r2SCAN meta-GGA gives orthorhombic ZnAu₄Ge(010) (space group Fddd, orthorhombic) (11.3 Å film) an E_vac − E_F of 4.95 eV.